First-principles data

We ran r2SCAN meta-GGA on YIrAl₄Ge₂ (R-3m) and found that its plasma frequency is 3.74 eV, its rms Fermi velocity is 6.56 ×10⁵ m/s, its resistivity times mean free path is 25.7 ×10⁻¹⁶ Ω m², its lowest plasma frequency is 2.89 eV, its highest plasma frequency is 4.10 eV and its resistivity times mean free path along best axis is 20.8 ×10⁻¹⁶ Ω m².
We ran r2SCAN meta-GGA on Ca2Cu15Al2 (R-3m) and found that its plasma frequency is 5.20 eV, its rms Fermi velocity is 6.18 ×10⁵ m/s, its resistivity times mean free path is 11.8 ×10⁻¹⁶ Ω m², its lowest plasma frequency is 5.02 eV, its highest plasma frequency is 5.29 eV and its resistivity times mean free path along best axis is 11.3 ×10⁻¹⁶ Ω m².
When ZrSiTe (zirconium silicon telluride) (P4/nmm) is calculated with r2SCAN+rVV10, the plasma frequency is 3.42 eV, the rms Fermi velocity is 7.03 ×10⁵ m/s, the resistivity times mean free path is 31.2 ×10⁻¹⁶ Ω m², the lowest plasma frequency is 1.37 eV, the highest plasma frequency is 4.07 eV and the resistivity times mean free path along best axis is 22.6 ×10⁻¹⁶ Ω m².
We ran r2SCAN meta-GGA on NiPt₂Zn (Pmmm) and found that its plasma frequency is 4.35 eV, its rms Fermi velocity is 5.18 ×10⁵ m/s, its resistivity times mean free path is 15.5 ×10⁻¹⁶ Ω m², its lowest plasma frequency is 3.97 eV, its highest plasma frequency is 4.66 eV and its resistivity times mean free path along best axis is 12.9 ×10⁻¹⁶ Ω m².
When Sr₂Pd₄SnSi₃ (P-4m2) is calculated with r2SCAN meta-GGA, the plasma frequency is 4.87 eV, the rms Fermi velocity is 6.41 ×10⁵ m/s, the resistivity times mean free path is 13.6 ×10⁻¹⁶ Ω m², the lowest plasma frequency is 3.08 eV, the highest plasma frequency is 5.55 eV and the resistivity times mean free path along best axis is 10.3 ×10⁻¹⁶ Ω m².
We ran r2SCAN meta-GGA on SrRhCu2 (R-3m) and found that its plasma frequency is 4.37 eV, its rms Fermi velocity is 5.28 ×10⁵ m/s, its resistivity times mean free path is 14.5 ×10⁻¹⁶ Ω m², its lowest plasma frequency is 2.87 eV, its highest plasma frequency is 4.95 eV and its resistivity times mean free path along best axis is 11.0 ×10⁻¹⁶ Ω m².
We ran r2SCAN meta-GGA on Y3Sn2 (P4/mbm) and found that its plasma frequency is 2.63 eV, its rms Fermi velocity is 3.15 ×10⁵ m/s, its resistivity times mean free path is 23.4 ×10⁻¹⁶ Ω m², its lowest plasma frequency is 1.50 eV, its highest plasma frequency is 3.04 eV and its resistivity times mean free path along best axis is 17.5 ×10⁻¹⁶ Ω m².
When La₂In₃Al₂ (C2/m) is calculated with r2SCAN meta-GGA, the plasma frequency is 3.37 eV, the rms Fermi velocity is 5.48 ×10⁵ m/s, the resistivity times mean free path is 25.4 ×10⁻¹⁶ Ω m², the lowest plasma frequency is 2.31 eV, the highest plasma frequency is 3.79 eV and the resistivity times mean free path along best axis is 19.8 ×10⁻¹⁶ Ω m².
When YCo₄Si₆ (I-42m) is calculated with r2SCAN meta-GGA, the plasma frequency is 2.65 eV, the rms Fermi velocity is 2.93 ×10⁵ m/s, the resistivity times mean free path is 22.9 ×10⁻¹⁶ Ω m², the lowest plasma frequency is 1.54 eV, the highest plasma frequency is 3.06 eV and the resistivity times mean free path along best axis is 17.8 ×10⁻¹⁶ Ω m².
We ran r2SCAN meta-GGA on ScRhAl2 (Cmcm) and found that its plasma frequency is 4.62 eV, its rms Fermi velocity is 4.90 ×10⁵ m/s, its resistivity times mean free path is 11.8 ×10⁻¹⁶ Ω m², its lowest plasma frequency is 4.34 eV, its highest plasma frequency is 4.76 eV and its resistivity times mean free path along best axis is 11.0 ×10⁻¹⁶ Ω m².
When MnVTe3 (P21/m) is calculated with r2SCAN+rVV10, the plasma frequency is 2.16 eV, the rms Fermi velocity is 3.50 ×10⁵ m/s, the resistivity times mean free path is 39.9 ×10⁻¹⁶ Ω m², the lowest plasma frequency is 1.78 eV, the highest plasma frequency is 2.53 eV and the resistivity times mean free path along best axis is 31.4 ×10⁻¹⁶ Ω m².
When YCoZn11 (C2/m) is calculated with r2SCAN meta-GGA, the plasma frequency is 3.48 eV, the rms Fermi velocity is 4.30 ×10⁵ m/s, the resistivity times mean free path is 19.6 ×10⁻¹⁶ Ω m², the lowest plasma frequency is 2.26 eV, the highest plasma frequency is 4.19 eV and the resistivity times mean free path along best axis is 14.8 ×10⁻¹⁶ Ω m².
We ran r2SCAN meta-GGA on Sr2Pt (Pnnm) and found that its plasma frequency is 1.52 eV, its rms Fermi velocity is 3.55 ×10⁵ m/s, its resistivity times mean free path is 85.8 ×10⁻¹⁶ Ω m², its lowest plasma frequency is 1.41 eV, its highest plasma frequency is 1.68 eV and its resistivity times mean free path along best axis is 82.4 ×10⁻¹⁶ Ω m².
When Mg₅Pd₄In (P4/mmm) is calculated with r2SCAN meta-GGA, the plasma frequency is 6.32 eV, the rms Fermi velocity is 8.52 ×10⁵ m/s, the resistivity times mean free path is 11.9 ×10⁻¹⁶ Ω m², the lowest plasma frequency is 6.23 eV, the highest plasma frequency is 6.48 eV and the resistivity times mean free path along best axis is 11.3 ×10⁻¹⁶ Ω m².
When Ca₂NiAs₂ (C2/m) is calculated with r2SCAN meta-GGA, the plasma frequency is 2.60 eV, the rms Fermi velocity is 3.54 ×10⁵ m/s, the resistivity times mean free path is 28.8 ×10⁻¹⁶ Ω m², the lowest plasma frequency is 1.05 eV, the highest plasma frequency is 3.88 eV and the resistivity times mean free path along best axis is 15.4 ×10⁻¹⁶ Ω m².
When Ni₅Zn₄In (P4/mmm) is calculated with r2SCAN meta-GGA, the plasma frequency is 5.30 eV, the rms Fermi velocity is 5.02 ×10⁵ m/s, the resistivity times mean free path is 9.57 ×10⁻¹⁶ Ω m², the lowest plasma frequency is 5.07 eV, the highest plasma frequency is 5.41 eV and the resistivity times mean free path along best axis is 8.44 ×10⁻¹⁶ Ω m².
We ran r2SCAN meta-GGA on Mg₅Rh₆P (Immm) and found that its plasma frequency is 4.46 eV, its rms Fermi velocity is 5.97 ×10⁵ m/s, its resistivity times mean free path is 15.4 ×10⁻¹⁶ Ω m², its lowest plasma frequency is 3.88 eV, its highest plasma frequency is 4.77 eV and its resistivity times mean free path along best axis is 13.2 ×10⁻¹⁶ Ω m².
When CaNiSb (Pnma) is calculated with r2SCAN meta-GGA, the plasma frequency is 3.35 eV, the rms Fermi velocity is 4.06 ×10⁵ m/s, the resistivity times mean free path is 18.6 ×10⁻¹⁶ Ω m², the lowest plasma frequency is 2.64 eV, the highest plasma frequency is 4.28 eV and the resistivity times mean free path along best axis is 11.0 ×10⁻¹⁶ Ω m².
We ran r2SCAN meta-GGA on Y₄Ge₂C (Cmce) and found that its plasma frequency is 0.83 eV, its rms Fermi velocity is 3.41 ×10⁵ m/s, its resistivity times mean free path is 261 ×10⁻¹⁶ Ω m², its lowest plasma frequency is 0.57 eV, its highest plasma frequency is 1.06 eV and its resistivity times mean free path along best axis is 175 ×10⁻¹⁶ Ω m².
When V2FeGe (P21/m) is calculated with r2SCAN meta-GGA, the plasma frequency is 2.77 eV, the rms Fermi velocity is 2.76 ×10⁵ m/s, the resistivity times mean free path is 19.3 ×10⁻¹⁶ Ω m², the lowest plasma frequency is 2.47 eV, the highest plasma frequency is 3.06 eV and the resistivity times mean free path along best axis is 16.3 ×10⁻¹⁶ Ω m².
We ran r2SCAN meta-GGA on Zn₅Ga₇ (C2/m) and found that its plasma frequency is 8.99 eV, its rms Fermi velocity is 12.7 ×10⁵ m/s, its resistivity times mean free path is 8.26 ×10⁻¹⁶ Ω m², its lowest plasma frequency is 7.87 eV, its highest plasma frequency is 9.62 eV and its resistivity times mean free path along best axis is 7.15 ×10⁻¹⁶ Ω m².
When VPt₆Sb (P4/mmm) is calculated with r2SCAN meta-GGA, the plasma frequency is 2.95 eV, the rms Fermi velocity is 2.80 ×10⁵ m/s, the resistivity times mean free path is 17.5 ×10⁻¹⁶ Ω m², the lowest plasma frequency is 2.78 eV, the highest plasma frequency is 3.26 eV and the resistivity times mean free path along best axis is 15.5 ×10⁻¹⁶ Ω m².
When MgNiGa₆ (R-3m) is calculated with r2SCAN meta-GGA, the plasma frequency is 5.62 eV, the rms Fermi velocity is 8.52 ×10⁵ m/s, the resistivity times mean free path is 14.4 ×10⁻¹⁶ Ω m², the lowest plasma frequency is 5.53 eV, the highest plasma frequency is 5.66 eV and the resistivity times mean free path along best axis is 14.1 ×10⁻¹⁶ Ω m².
When YIrAs (P-62m) is calculated with r2SCAN meta-GGA, the plasma frequency is 2.54 eV, the rms Fermi velocity is 3.60 ×10⁵ m/s, the resistivity times mean free path is 30.9 ×10⁻¹⁶ Ω m², the lowest plasma frequency is 1.48 eV, the highest plasma frequency is 3.88 eV and the resistivity times mean free path along best axis is 15.0 ×10⁻¹⁶ Ω m².